Calculated properties

formula & space group & functional & remark & result \\
\hline
LiYTe2 & P4/mmm & PET-MAD-S 1.6 (machine-learned potential) & - & cell volume (4 atoms) 115.2 Å³ \\
potassium wolframate & I-42m & r2SCAN meta-GGA & - & cell volume 359.0 Å³; number of atoms in the cell 14 \\
In$_{2}$CdMnCl$_{6}$ & R3 & MACE-MPA-0 (machine-learned potential) & doubtful: it relaxed to a cell whose proportions differ from the given one's by over 8% & cell volume (hexagonal axes) 970.6 Å³; number of atoms in the cell 30; volume per atom 32.35 Å³ \\
Y4SbP2Se & P2/m & HSE06 hybrid DFT & - & cell volume 196.8 Å³; number of formula units Z 1; volume per atom 24.60 Å³ \\